Simulation summary

RbCsO [F-43m] was studied in RS-DDH, where its theoretical band gap equals 3.4 eV.
Pd4Li3Sb [I4/mmm] was studied in HSE06 hybrid DFT, where its theoretical band gap equals 0.0 eV.
CdCu2SiSe4 [Pmn2_1] was studied in HSE06 hybrid DFT, where its theoretical band gap equals 1.6 eV.
Within DD-RSH-CAM, AlZn2AgSe3S [Cm] is found to have a theoretical band gap of 3.0 eV.